DFT results

formula  space group  system  method  remark  thermoelectric power at 900 K and a carrier density of 1e+18 cm⁻³ [μV K⁻¹]  thermoelectric power at 900 K and a carrier density of 1e+19 cm⁻³ [μV K⁻¹]  thermoelectric power at 900 K and a carrier density of 1e+20 cm⁻³ [μV K⁻¹]  thermoelectric power at 900 K and a carrier density of 1e+21 cm⁻³ [μV K⁻¹]
MgHfPd$_{2}$Bi$_{2}$  No. 122  n-type conduction  r2SCAN + SOC  The undoped crystal's own electrons and holes change the coefficient by 10 μV/K or more up to 10¹⁹ per cm³ at 300 K, up to 10²⁰ at 600 K and up to 10²⁰ at 900 K, and the second set's often at heavier doping and lower temperature too. Those values, of which some even have their sign reversed, hang on the overlap, and on giving electrons and holes the same relaxation time. HSE06 gives these bands no gap  20  13  -61  -125
LBO (LiB$_{3}$O$_{5}$)  -  p-type carriers  HSE06 + SOC  -  798  600  402  203
SrAl2Si2O8  C2/c  holes  HSE06 + SOC  The holes are so heavy that they may hop rather than move in bands, which the calculation assumes  822  624  425  230
ZrW2O8  P-3m1  holes  HSE06 + SOC  -  882  684  485  287